Crystal; Symmetry; Method; d ln M/d ln V; Bulk modulus B [GPa]
TiW2; P-3m1, No. 164; r2SCAN meta-GGA; 3.22; 237